First-principles data

DD-RSH-CAM with spin-orbit coupling run on InSeS (P21/c) finished: calculated excess of the least direct gap over the band gap by DD-RSH-CAM = 0.35 eV